DFT results

At the DFT-r2SCAN level, AuCu2Y6 [Immm] shows a N(EF) including spin-orbit coupling of 0.82 per eV per atom.